[r2SCAN] CaRh2Ge2 (I4/mmm): shortest Rh–Ge bond length = 2.44 Å, shortest Ca–Ge bond length = 3.21 Å
[r2SCAN+rVV10] Pb2CuBr5 (C2/c): shortest Cu–Br bond length = 2.39 Å, shortest Pb–Br bond length = 2.98 Å